Simulation summary

## InAlN2 (P3m1)
r2SCAN results
lattice thermal conductivity in its best direction at 300 K by the Boltzmann equation in r2SCAN: 98.77 W/(m K)

## orthorhombic GaZnAgTe3 (C2221), temperature: 300
r2SCAN results
lattice thermal conductivity in its best direction at 300 K by the Boltzmann equation in r2SCAN: 3.10 W/(m K)
mean lattice thermal conductivity with one isotope of each element at 300 K by the Boltzmann equation in r2SCAN: 2.79 W/(m K)
share of the heat-carrying phonons' scattering that is by four-phonon collisions at 300 K by the Boltzmann equation in r2SCAN: 20.9 %
free path beyond which half of the heat is carried at 300 K by the Boltzmann equation in r2SCAN: 112.9 nm
lattice thermal conductivity along a at 300 K by the Boltzmann equation in r2SCAN: 2.33 W/(m K)
lattice thermal conductivity along b at 300 K by the Boltzmann equation in r2SCAN: 2.87 W/(m K)

## R-niobia
r2SCAN results
lattice thermal conductivity in its best direction at 300 K by the Boltzmann equation in r2SCAN: 10.66 W/(m K)

## zinc blende beryllium sulphide (F-43m)
r2SCAN results
lattice thermal conductivity in its best direction at 300 K by the Boltzmann equation in r2SCAN: 149.78 W/(m K)